DFT results

formula & symmetry & case & functional & remark & result & experimental value \\
\hline
Sc$_{2}$VTe$_{4}$ & Cm, no. 8 & - & r²SCAN+rVV10 & - & elastic constant C$_{46}$ 5.7 GPa & - \\
HgBrF$_{2}$ & P$\bar{3}$m1, no. 164 & - & r2SCAN & - & theoretical density 6.58 g/cm^3; atomization energy per atom 2.03 eV/atom; electronic DOS g(E$_{F}$) 0.23 per eV per atom & - \\
Nb5Ag & Cmmm & +0.8% uniaxial strain along [001] & r2SCAN & - & cell volume per atom 17.8 A^3/atom & - \\
BaMg$_{2}$Sb$_{2}$ & I4/mmm, no. 139 & - & r²SCAN+rVV10 & - & closest Mg–Sb contact distance 2.87 Å; closest Ba–Sb contact distance 3.75 Å & - \\
La3Ni2Ga7 & R-3m & - & r2SCAN & - & ρλ along the worst axis 19.7 ×10⁻¹⁶ Ω m² & - \\
Sr5Te4Se & I4/mmm & - & r²SCAN+rVV10 & - & one-dimensional r.m.s. amplitude of vibration of strontium atoms at 0 K 0.045 Å; one-dimensional r.m.s. amplitude of vibration of tellurium atoms at 0 K 0.040 Å; one-dimensional r.m.s. amplitude of vibration of selenium atoms at 0 K 0.048 Å & - \\
La$_{2}$Pd$_{6}$Ga & R$\bar{3}$m, no. 166 & - & r2SCAN & - & zz component of the La electric-field-gradient tensor in its principal axis system -1.05 ×10²¹ V/m²; electric field gradient asymmetry η at the lanthanum nucleus 0.00; unsigned quadrupole coupling constant (QCC) of La 5.25 MHz; highest nuclear quadrupole resonance frequency of lanthanum 1.12 MHz; zz component of the Pd electric-field-gradient tensor in its principal axis system -10.6 ×10²¹ V/m²; electric field gradient asymmetry η at the palladium nucleus 0.87 & - \\
C$_{11}$H$_{10}$N$_{2}$O$_{5}$S & P$\bar{1}$, no. 2 & - & r²SCAN with spin–orbit coupling & - & r²SCAN energy gap with spin-orbit interaction 4.41 eV & - \\
La$_{2}$Zn$_{3}$Ge & Pmm2, no. 25 & - & r2SCAN & - & DOS at the Fermi level 0.66 per eV per atom & - \\
Nb$_{2}$CuC & P6$_{3}$/mmc, no. 194 & - & r2SCAN & - & heat of formation -0.24 eV/atom & - \\
YbCdSn & P$\bar{6}$2m, no. 189 & n-type conduction & r²SCAN with spin–orbit coupling & The undoped crystal's own electrons and holes change the coefficient by 10 μV/K or more up to 10²⁰ per cm³ at 300 K, up to 10²¹ at 600 K and up to 10²¹ at 900 K, and the second set's often at heavier doping and lower temperature too. Those values hang on the overlap, and on giving electrons and holes the same relaxation time. r2SCAN can close a real gap & Seebeck coefficient (1e+18 cm⁻³ doping, 900 K) -100 μV/K; Seebeck coefficient (1e+19 cm⁻³ doping, 900 K) -100 μV/K; Seebeck coefficient (1e+20 cm⁻³ doping, 900 K) -99 μV/K; Seebeck coefficient (1e+21 cm⁻³ doping, 900 K) -88 μV/K & - \\
RbBiCuCl$_{6}$ & C2, no. 5 & - & r²SCAN+rVV10 & - & m*$_{DOS}$ (electrons) 3.9 m_0; effective density of states in the conduction band at 300 K 1.9e+20 cm^-3; energy of the next same-spin conduction band above the lowest conduction band 2.98 eV; energy offset to the CBM of the other spin channel 3.01 eV; effective mass of holes 9.6 m_0; DOS effective mass m*$_{DOS}$ (holes) 7.0 m_0 & - \\
orthorhombic tridymite (silicon dioxide) & C222$_{1}$, no. 20 & +1.8% shear, axes [001] and [100] & N12 & - & theoretical energy band gap 6.16 eV & unstrained SiO2 (phase not stated): band gap = 9.0 eV (indirect) \\
Sr$_{2}$AgIn$_{8}$ & P4/mmm, no. 123 & - & r2SCAN & metallic, and in good metals electrons carry most of the heat & Pugh ratio (K/G) 1.96; longitudinal wave speed c$_{L}$ 3.19 km s⁻¹; transverse elastic wave velocity v$_{t}$ 1.76 km s⁻¹; mean sound speed 1.96 km s⁻¹; T$_{Debye}$ 195 K; theoretical minimum κ$_{L}$ 0.42 W/(m·K) & - \\
MgScSbO$_{5}$ & P2$_{1}$/c, no. 14 & - & r²SCAN+rVV10 & - & theoretical density 5.24 g/cm^3; signed distance to the hull of all other phases (positive above) 13 meV/atom; atomization energy per atom 5.62 eV/atom & - \\
Fe6IrGe & P4/mmm & - & r2SCAN & - & unscreened intraband plasma energy 4.82 eV; position of the lowest plasmon resonance 16.42 eV; negative of the ratio of the real to the imaginary part of the permittivity at 633 nm 0.30; solar absorptance α$_{s}$ (opaque) 37 %; fraction of daylight transmitted by a 10-nm-thick film 23 %; hyperbolic bandwidth 0.00 eV & - \\